DFT results

crystal & symmetry & method & result \\
\hline
BiRhTi & F-43m, no. 216 & r²SCAN & band edge's slope at 300 K (valence edge at a fixed lattice) 0.10 meV/K; band edge's zero point shift (valence edge at a fixed lattice) 17 meV; band edge's shift at 300 K (valence edge at a fixed lattice) 38 meV \\
Al8SbAs7 & F-43m & r²SCAN & band edge's slope at 300 K (valence edge at a fixed lattice) 0.22 meV/K; band edge's zero point shift (valence edge at a fixed lattice) 42 meV; band edge's shift at 300 K (valence edge at a fixed lattice) 90 meV \\
monoclinic ZrO$_2$ & P2$_1$/c, no. 14 & r²SCAN & band edge's slope at 300 K (conduction edge at a fixed lattice) -0.12 meV/K; band edge's zero point shift (conduction edge at a fixed lattice) -219 meV; band edge's shift at 300 K (conduction edge at a fixed lattice) -229 meV \\
BiRbO$_2$ & C2/c, no. 15 & r²SCAN & band edge's slope at 300 K (valence edge at a fixed lattice) 0.31 meV/K; band edge's zero point shift (valence edge at a fixed lattice) 173 meV; band edge's shift at 300 K (valence edge at a fixed lattice) 225 meV \\
CdI2-type ZrSe$_2$ & - & r²SCAN & band edge's slope at 300 K (valence edge at a fixed lattice) 0.01 meV/K; band edge's zero point shift (valence edge at a fixed lattice) 31 meV; band edge's shift at 300 K (valence edge at a fixed lattice) 25 meV \\